Simulation summary

Rb2USi4O12 (space group P-1)
functional: r²SCAN
C45: -0.7 GPa
C46: 1.7 GPa
C56: -3.5 GPa

La2S4SrY (space group #10)
functional: r²SCAN
C46: 25.0 GPa

Co2Sc2Sn (space group #65)
functional: r²SCAN
C44: 65.2 GPa
C55: 49.5 GPa
C66: 71.6 GPa

PdSr2Zn3 (space group #25)
functional: r²SCAN
C11: 49.9 GPa
C12: 29.1 GPa
C13: 29.5 GPa
C22: 82.8 GPa
C23: 45.0 GPa
C33: 80.1 GPa

Cs3P7 (space group #76)
functional: r2SCAN+rVV10
C16: 0.8 GPa

Ba2Ga3Zn (space group #8)
functional: r²SCAN
C11: 64.9 GPa
C12: 26.5 GPa
C13: 14.1 GPa
C22: 66.7 GPa
C23: 22.4 GPa
C33: 72.0 GPa

C10H12N2O7 (space group #1)
functional: r2SCAN+rVV10
C24: 2.6 GPa
C25: -1.4 GPa
C26: -9.3 GPa
C34: -3.3 GPa
C35: -20.6 GPa
C36: 1.9 GPa

AlMo2Ti (space group #216)
functional: r²SCAN
C11: 211 GPa
C12: 184 GPa
C44: 97.3 GPa

NiRh2Se4 (space group #12)
functional: r²SCAN
C46: 6.5 GPa

HfN4Sc2Ti (space group #10)
functional: r²SCAN
C11: 496 GPa
C12: 118 GPa
C13: 125 GPa
C22: 498 GPa
C23: 125 GPa
C33: 489 GPa

B2ClLaO4 (space group #2)
functional: r²SCAN
C44: 19.2 GPa
C55: 17.4 GPa
C66: 53.3 GPa
C14: 3.1 GPa
C15: 0.4 GPa
C16: 2.9 GPa

B4CuLi6O10 (space group #2)
functional: r²SCAN
C45: -14.8 GPa
C46: 2.6 GPa
C56: -2.6 GPa

AgGeMn2Te4 (space group #121)
functional: r2SCAN+rVV10
C11: 53.2 GPa
C12: 37.2 GPa
C13: 37.0 GPa
C33: 49.4 GPa
C44: 13.3 GPa
C66: 13.7 GPa

ZrMnPt6 (space group P4/mmm)
functional: r²SCAN
C11: 323 GPa
C12: 180 GPa
C13: 188 GPa
C33: 323 GPa
C44: 119 GPa
C66: 109 GPa

BMg2 (space group #164)
functional: r²SCAN
C11: 192 GPa
C12: 36.4 GPa
C13: 17.7 GPa
C33: 116 GPa
C44: 22.8 GPa
C14: -6.7 GPa

Sr2CuSi3 (space group Fmmm)
functional: r²SCAN
C44: 41.2 GPa
C55: 70.2 GPa
C66: 41.1 GPa